First-principles data

Task: estimate the HSE06 hybrid DFT result for MgCN2 (C2/m, monoclinic).
Answer: calculated energy band gap 4.72 eV

Q: What does r2SCAN+rVV10 give for HfZrBiSb (P-6m2, hexagonal)?
A: The CIE 1976 lightness is 73, the CIELAB red-green coordinate a* is 3, the b* (CIELAB color) is 0.00 and the CIELAB chroma C* is 3.

Q: What does r2SCAN + spin-orbit coupling give for C7H4AsF7N4S3 (P-1, triclinic)?
A: The VB spin splitting is 0.00 meV, the valence-band linear Rashba/Dresselhaus spin-splitting coefficient is 0.00 eV Å, the conduction-band spin splitting is 0.00 meV and the conduction-band spin-splitting coefficient α is 0.00 eV Å.

Q: What does PET-MAD-S 1.6+D3(BJ) (machine-learned potential) give for CS2 (R-3c, rhombohedral)?
A: The lowest ω_opt(Γ) (< 0 if imaginary) is 10.89 cm-1.